According to r2SCAN+U, magnesium manganese oxide (MgMn2O4) (space group I4_1/a) has an ab-plane hole mass of 1.8 m0 and a mh* along c of 11 m0.
According to r²SCAN, BaSrB2O5 (space group P2_1/c) has an effective mass of holes at 16° to the ab-plane normal of 8.3 m0, a hole effective mass along [010] of 9.9 m0 and an effective mass of holes at 16° to the a-axis of 22 m0.
At the r²SCAN level, sodium manganese chromium sulfide (Na3MnCr3S8) (space group R-3m) shows an ab-plane hole mass of 4.3 m0 and a mh* along c of 21 m0.
According to r2SCAN+U+rVV10, ordered Cs0.5Li0.5FeCl3 (space group P1) has an effective mass of holes at 9° to the a-axis of 5.9 m0 and a hole effective mass at 18° from [01−1] of 18 m0.
According to r2SCAN+rVV10, TlGeICl2 (space group Cm) has a hole effective mass at 3° from the c axis of 0.070 m0, a mh* (3° from a*) of 0.27 m0 and a hole effective mass along [010] of 0.29 m0.
According to r2SCAN+rVV10, thallium yttrium indium chloride (Tl2YInCl6) (space group R3) has an ab-plane hole mass of 2.9 m0 and a mh* along c of 5.4 m0.
At the r²SCAN level, hexagonal WO3 (space group P6/mmm) shows an ab-plane hole mass of 3.2 m0 and a mh* along c of 1.2 m0.
At the r2SCAN+rVV10 level, C13H13NO3 (space group P-1) shows a hole effective mass at 5° from [111] of 2.0 m0, a hole effective mass at 29° from [10−1] of 16 m0 and a mh* (18° from b) of 40 m0.
At the r²SCAN level, calcium zirconium oxide (CaZrO3) (space group R-3c) shows an ab-plane hole mass of 2.4 m0 and a mh* along c of 1.5 m0.
According to r2SCAN+rVV10, potassium silver neptunium telluride (KAgNpTe3) (space group Cmcm) has a m*h,a of 0.78 m0, a mh* along c of 2.2 m0 and a hole effective mass along [010] of 27 m0.
At the r²SCAN level, Sr2Ir(OH)8 (space group P21/c) shows a mh* along c of 5.8 m0 and a hole effective mass along [010] of 36 m0.
At the r²SCAN level, Pb2RhF7 (space group P21/c) shows a m*h,a of 4.5 m0, a hole effective mass along [010] of 8.9 m0 and a mh* along c of 13 m0.
At the r2SCAN+rVV10 level, CuClF10 (space group P2_1/c) shows a mh* (2° from a*) of 17 m0.
According to r²SCAN, AcHS (space group P63/mmc) has an ab-plane hole mass of 2.2 m0 and a mh* along c of 1.1 m0.
At the r²SCAN level, cesium platinum fluoride (Cs2PtF6) (space group P-3m1) shows an ab-plane hole mass of 36 m0 and a mh* along c of 10 m0.
According to r²SCAN, SrLa4Al4TiO15 (space group Cmmm) has a m*h,a of 1.5 m0, a hole effective mass along [010] of 1.7 m0 and a mh* along c of 2.5 m0.
According to r2SCAN+U, CsV3[BP2O8(OH)2]2·2H2O (space group C2/m) has a mh* along c of 3.2 m0.
According to r2SCAN+rVV10, UC10O2N2H10Cl4 (space group P-1) has a mh* (18° from a*) of 2.6 m0, a hole effective mass at 10° from [1−11] of 4.5 m0 and a hole effective mass at 11° from [011] of 37 m0.
At the r2SCAN+rVV10 level, C8H20N22O6 (space group P-1) shows a hole effective mass along [010] of 1.4 m0.
According to r²SCAN, lithium palladium fluoride (LiPdF3) (space group Immm) has a m*h,a of 0.38 m0 and a hole effective mass along [010] of 7.6 m0.
At the r2SCAN+rVV10 level, Na3TaSe3S (space group R3m) shows an ab-plane hole mass of 9.3 m0 and a mh* along c of 8.9 m0.
According to r2SCAN+rVV10, rubidium barium chloride (RbBa2Cl5) (space group Immm) has a m*h,a of 9.3 m0 and a mh* along c of 31 m0.
According to r²SCAN, BaZrSi2O7 (space group P2_1/c) has a hole effective mass at 2° from the c axis of 3.6 m0, a hole effective mass along [010] of 7.8 m0 and a mh* (2° from a*) of 27 m0.
At the r²SCAN level, strontium lanthanum gallium oxide (Sr2LaGa11O20) (space group Cm) shows a hole effective mass along [010] of 2.2 m0, an effective mass of holes at 26° to the ab-plane normal of 12 m0 and a hole effective mass at 10° from [10−1] of 46 m0.